Simulation summary

Calculations on Se₅Th₂ (Pbcn) with r2SCAN shifted to the HSE06 gap yield a calculated E_onset − Eg of 0.06 eV, a direct absorption onset at α = 10 μm⁻¹ of 1.45 eV and an ideal solar cell efficiency for a 0.5 μm thick absorber with direct absorption only of 31.4 %.

Calculations on O₆Os₂Zn (P4₂/mnm) with r2SCAN shifted to the HSE06 gap yield a calculated E_onset − Eg of 0.00 eV, a direct absorption onset at α = 10 μm⁻¹ of 1.56 eV, a 589 nm absorption coefficient due to k-conserving transitions of 28 per μm and an ideal solar cell efficiency for a 0.5 μm thick absorber with direct absorption only of 32.1 %.

With r2SCAN shifted to the HSE06 gap with spin–orbit coupling, we obtain for Bi₂K₄Zn (C222₁) a calculated E_onset − Eg of 0.54 eV, a direct absorption onset at α = 10 μm⁻¹ of 1.71 eV, a 589 nm absorption coefficient due to k-conserving transitions of 21 per μm and an ideal solar cell efficiency for a 0.5 μm thick absorber with direct absorption only of 13.7 %.

Calculations on LiHgI (Cmcm) with r2SCAN+rVV10 shifted to the HSE06 gap yield a calculated E_onset − Eg of 1.53 eV, a direct absorption onset at α = 10 μm⁻¹ of 3.43 eV, a 589 nm absorption coefficient due to k-conserving transitions of 0.028 per μm and an ideal solar cell efficiency for a 0.5 μm thick absorber with direct absorption only of 2.2 %.

Calculations on Bi₂ILaO₄ (P4/mmm) with r2SCAN shifted to the HSE06 gap with spin–orbit coupling yield a calculated E_onset − Eg of 0.26 eV, a direct absorption onset at α = 10 μm⁻¹ of 2.93 eV, a 589 nm absorption coefficient due to k-conserving transitions of 2.8 per μm and an ideal solar cell efficiency for a 0.5 μm thick absorber with direct absorption only of 20.9 %.

Calculations on AgAlTe2 (I-42d) with r2SCAN+rVV10 shifted to the HSE06 gap yield a calculated E_onset − Eg of 0.18 eV, a direct absorption onset at α = 10 μm⁻¹ of 3.02 eV, a 589 nm absorption coefficient due to k-conserving transitions of 0.00 per μm and an ideal solar cell efficiency for a 0.5 μm thick absorber with direct absorption only of 16.2 %.

Calculations on Ag3CuS2 (I41/amd) with r2SCAN shifted to the HSE06 gap yield a calculated E_onset − Eg of 0.59 eV, a direct absorption onset at α = 10 μm⁻¹ of 2.40 eV, a 589 nm absorption coefficient due to k-conserving transitions of 5.9 per μm and an ideal solar cell efficiency for a 0.5 μm thick absorber with direct absorption only of 19.0 %.

With r2SCAN shifted to the HSE06 gap, we obtain for KNiNpS₃ (Cmcm) a calculated E_onset − Eg of 0.14 eV, a direct absorption onset at α = 10 μm⁻¹ of 2.03 eV and an ideal solar cell efficiency for a 0.5 μm thick absorber with direct absorption only of 21.5 %.